Simulation summary

Ba2MnTeO6 (Fm-3m, no. 225), +0.75% (001) biaxial strain by HSE06 hybrid DFT (remark: not the ground state) -> calculated band gap 2.2 eV
YSc2Pd4Ga (R-3m, no. 166) by r2SCAN meta-GGA -> product of resistivity and electron mean free path along the least favourable axis 16.9 ×10⁻¹⁶ Ω m²
HgZnSeS (R3m) by r2SCAN+rVV10 -> max. principal κL (300 K, BTE, r2SCAN) 2.06 W/m·K
Ti3NbC2As2 (P3m1, no. 156) by r2SCAN meta-GGA -> B0 189 GPa
P4/mmm TiAlN2(001) [rock salt (100)] on I4/mmm Ba2ZrO4(001) by r2SCAN+rVV10 -> smallest cross-interface atomic separation 1.86 Å, interface dipole Δ 2.43 eV
CuCrHfS4 (Imma, no. 74), T = 300 K by r2SCAN meta-GGA -> wavenumber below which vibrational modes carry 50% of the heat current 38 1/cm, wavenumber below which vibrational modes carry 90% of the heat current 122 1/cm
K4BaGe3O9 (C2, no. 5) by HSE06 hybrid DFT -> calculated band gap 5.1 eV
AgCu2TaS4 (P-42m, no. 111) by r2SCAN + spin-orbit coupling -> Seebeck coefficient Sc of the undoped material at 900 K 552 μV K⁻¹
HgSnSe (Cmme, no. 67), (001) plane strained biaxially by +2%, remaining dimensions unchanged by HSE06 hybrid DFT -> density of states within about 0.2 eV of the Fermi energy 0.083 states/eV per atom
In2S3 (indium(III) sulfide) (I41md, no. 109), n-type carriers by HSE06 + spin-orbit coupling -> Seebeck coefficient at 300 K and a carrier concentration of 1e+18 cm⁻³ -340 μV K⁻¹, Seebeck coefficient at 300 K and a carrier concentration of 1e+19 cm⁻³ -158 μV K⁻¹, Seebeck coefficient at 300 K and a carrier concentration of 1e+20 cm⁻³ -44 μV K⁻¹
BaRh2GaAs (I4mm, no. 107) by r2SCAN meta-GGA -> unit-cell edge length a 4.201 Å, cell length c 12.10 Å, ρ 7.585 g/cc, average nearest-neighbour interatomic distance 2.629 Å, mean As–neighbor distance (4 nearest neighbors) 2.423 Å
Rb2PdBr4 (rubidium tetrabromopalladate) (P4/mmm, no. 123) by r2SCAN + spin-orbit coupling -> valence-band spin-splitting energy 0.00 meV, coefficient α of the SOC-induced valence-band spin splitting 0.00 eV Å, spin splitting of the conduction band 0.00 meV, spin-splitting parameter α of the conduction band 0.00 eV Å
FeSeO4 (iron(II) selenate) (Pmn21, no. 31) by r2SCAN+U -> band gap pressure coefficient -20.6 meV/GPa, calculated bandgap volume deformation potential αV 1.59 eV, calculated volume deformation potential of the minimum direct band gap 1.59 eV, logarithmic volume derivative of the magnetic moment 0.03, bulk modulus under hydrostatic loading 77.1 GPa
rhombohedral LAO (R-3c, no. 167) by r2SCAN meta-GGA -> electron Fröhlich coupling constant 2.34, electron polaron binding energy Ep 169 meV, electron polaron effective mass 1.2 m₀, αh 3.83, hole polaron binding energy 283 meV, h⁺ polaron eff. mass 5.6 m₀
Zn3Ge2Te5 (R3m, no. 160) by r2SCAN+rVV10 -> mean atomic volume 28 Å³/atom
(1 0 0)-oriented LaMnSiO5 surface (C2/c, no. 15) by r2SCAN meta-GGA -> surface ionization potential 5.7 eV
MgHgS2 (R-3m, no. 166), +1% (0001) biaxial strain by SCAN+rVV10 -> calculated direct band gap 2.463 eV
YNi4Zn2 (I4/mmm, no. 139) by r2SCAN meta-GGA -> CIE L* 83, CIELAB a* (+ red, − green) -1, colour coordinate b* 2, chroma in the CIE L*a*b* colour space 3
Mg2HfSnO6 (R3, no. 146) by r2SCAN meta-GGA -> maximum longitudinal piezoelectric modulus e 0.47 C m⁻², largest longitudinal piezoelectric charge coefficient 1.6 pC/N, max. shear d coefficient 3.8 pC/N, hydrostatic charge coefficient dh (absolute value) 2.9 pC/N, largest longitudinal open-circuit electric field per unit uniaxial stress 13.9 mV m/N, (k_t²)_max 0.6 %
CaLa4Se5 (I4/m, no. 87) by r2SCAN+rVV10 -> imaginary part of the interband dielectric function at 0.5 eV 31, imaginary part of the interband dielectric function at 0.75 eV 7.6, imaginary part of the interband dielectric function at 1 eV 3.7, imaginary part of the interband dielectric function at 1.25 eV 2.2, imaginary part of the interband dielectric function at 1.5 eV 1.9, imaginary part of the interband dielectric function at 2 eV 2.3
ScCoRu2C (P4/mmm, no. 123) by r2SCAN meta-GGA -> single-crystal elastic constant C11 459 GPa, single-crystal elastic constant C12 132 GPa, single-crystal elastic constant C13 111 GPa, single-crystal elastic constant C33 390 GPa, single-crystal elastic constant C44 97.4 GPa, single-crystal elastic constant C66 132 GPa
KNaSe (Pnma), at 300 K by r2SCAN+rVV10 -> cubic anharmonic force as a percentage of the harmonic force at classical thermal displacements 25, four-phonon percentage of the total scattering rate of heat-carrying phonons 12, percentage of lattice thermal conductivity from wave-like tunnelling 10
Pr2TiO5 (Pnma, no. 62) by r2SCAN meta-GGA -> u_rms(O) along a at 298 K 0.085 Å, r.m.s. amplitude of vibration of oxygen parallel to the b axis at 298 K 0.075 Å, root mean square atomic displacement (O, ∥ c, 298 K) 0.091 Å
Ru3Rh2Co7 (P3m1, no. 156), Pt substitutional on Rh (site 2 of 2), 25% Pt doping by DFT (PBEsol) (remark: doubtful: differences from other cells or methods may come from unequal k-meshes, smearings or other settings) -> net spin magnetisation per cell 21.37 μB
Pd3S4 (Fd-3m, no. 227) by r2SCAN meta-GGA -> small-sphere absorption in water over the 400–700 nm range 20 μm²/μm³, small-sphere absorption in water over the 700–1350 nm range 3.6 μm²/μm³
Rh8AuB5 (C2/m, no. 12) by r2SCAN meta-GGA -> unscreened intraband plasma energy 4.61 eV, lowest unscreened intraband plasma energy over electric-field directions 3.95 eV, lowest volume plasmon energy Ep 19.47 eV, −Re(ε)/Im(ε) at a wavelength of 633 nm 0.23, solar-weighted absorptance of an optically thick sample 40 %, visible light transmittance of a 10 nm film 31 %
a-Hf2Si2N2O5, Pb substitutional on Hf, site-to-site average by HSE06 hybrid DFT (remark: this method missed its lab check in oxides; a learned potential made the glass; only 3 of 6 sites gave a value) -> ε_vert(-2→-1) − E_VBM 0.58 eV, Ec − E_vert(-2→-1) 3.90 eV
Ta7Cr6 (R-3m, no. 166) by r2SCAN meta-GGA -> ρ 13.2 g/cc
Zn2GeSiN4 (Pm, no. 6) by PET-OMAD-S (machine-learned potential) -> E_form -0.5 eV atom⁻¹
Rb3KAu2Bi2 (Pm, no. 6) by r2SCAN+rVV10 -> E_form -0.5 eV atom⁻¹
hexagonal WS2(0001) deposited on hexagonal MoSe2(0001) by r2SCAN+rVV10 with HSE06 band edges -> valence band offset Ev(WS2) − Ev(MoSe2) -0.26 eV, conduction band offset Ec(WS2) − Ec(MoSe2) -0.15 eV
HoCoGe2 (Cmcm), (001) surface, 4.1 Å film by N12 -> workfunction 3.2 eV